First-principles data

Formula; Symmetry; System; Method; WF [eV]
Nb6PdPt; Pm-3; (111) surface; r²SCAN; 3.84
monoclinic Bi3S4; C2/m, no. 12; (40-1) facet, terminated by Bi over S; r2SCAN+rVV10; 4.05
tetragonal FeNi2; I4/mmm, no. 139; (110) facet, 8.7 Å film; r2SCAN+rVV10; 4.78
hexagonal Fe3GaGe2; P6/mmm, no. 191; (10-11) facet, terminated by 2 Fe over Ge; r²SCAN; 3.90
orthorhombic BaAg; Pnma, no. 62; (010) facet, 9.7 Å film; PBEsol; 2.60
monoclinic Mn5Fe2; C2/c, no. 15; (010) facet; r²SCAN; 4.27
Hf3Si; -; (100) film, about 11 Å thick, with Mn for the outermost Hf; HSE06; 3.94
orthorhombic Co3Al2Ge2; Immm, no. 71; (114) facet; r²SCAN; 4.69
LaMg2; P63/mmc; (10-11) surface, ending in half a plane of Mg over 2 Mg; r²SCAN; 3.36
monoclinic HgIn4Te2Se; P2/m, no. 10; (001) facet, terminated by HgTe over 2 In; r2SCAN+rVV10; 4.53
tetragonal TiZn2Ga; P4/mmm, no. 123; (110) facet; r²SCAN; 4.16
orthorhombic Sc2Zn; Cmcm, no. 63; (010) facet; r²SCAN; 3.69
orthorhombic Sr2Pd2Ge; Fdd2, no. 43; (111) facet, terminated by Sr over Ge; r²SCAN; 2.20
La5Ti2O12; C2/m; (100) surface, ending in 4 O over 2 La; r²SCAN; 6.04
ScPd2Ga; Fm-3m; (331) surface; r²SCAN; 4.19
tetragonal Ta4GaSi; P4/mcc, no. 124; (332) facet; r²SCAN; 4.35